Simulation summary

Crystal; Space group; Method; Result
CaCuRhO4; Imma; r2SCAN; degree of spin polarisation at the Fermi energy 100 %
Y3Mg3IrCuAl; P-6; r2SCAN; computed energy gap 0.00 eV
CaSn(PO4)2; C2/m; r2SCAN; "minimum P–O interatomic distance 1.50 angstrom; minimum Sn–O interatomic distance 2.00 angstrom; minimum Ca–O interatomic distance 2.33 angstrom"
CaAu3Si; P4/nmm; r2SCAN; "average partial charge on calcium by Bader partitioning 1.51 e; average partial charge on gold by Bader partitioning -0.79 e; average partial charge on silicon by Bader partitioning 0.85 e"